Simulation summary

Li2PdGa [F-43m]; GGA-PBEsol; elastic stiffness coefficient c44 57.52 GPa; ν (Hill average) 0.319